DFT results

Within r2SCAN+rVV10, Rb$_{3}$In$_{2}$Bi$_{3}$ (space group #63) is found to have a luminous transmittance in daylight (10 nm film) of 32 %, a localised surface plasmon Q factor (−ε$_{1}$/ε$_{2}$) for 1550 nm light of 0.00, a reflectivity at 1550 nm of 36 % and a reflectivity difference ΔR between polarisations at λ = 1550 nm of 3 points.